Calculated properties

## CuNiSeS (space group P3m1)
SevenNet-l3i5 (machine-learned potential) results
unit cell volume: 210.0 Å³
number of atoms in the cell: 12
volume per atom: 17.50 Å³

## Zr₃TiN (space group Pm3̄m)
DFT-PBEsol results
unit cell volume: 88.10 Å³
number of atoms in the cell: 5

## cubic antiperovskite Ca₃NBi
DFT (LDA) results
unit cell volume (Z = 1): 109.9 Å³
volume per atom: 21.97 Å³

## LaCdIn₂Al₄ (space group P4/mmm)
WC results
unit cell volume: 184.6 Å³
number of formula units Z: 1

## Y₂Fe₁₁Si₆ (space group R3̄m)
DFT (r2SCAN) results
unit cell volume (hexagonal axes): 754.7 Å³
number of formula units Z: 3

## Sr₂CdO₃ (space group Immm)
MACE-MPA-0 (machine-learned potential) results
unit cell volume (Z = 2): 202.8 Å³

## Cs14Cu11O13 (space group C2)
DFT (r2SCAN) results
unit cell volume: 2040 Å³
number of atoms in the cell: 76

## MoOF (space group P3m1)
r2SCAN+U+rVV10 results
unit cell volume: 38.07 Å³
number of atoms in the cell: 3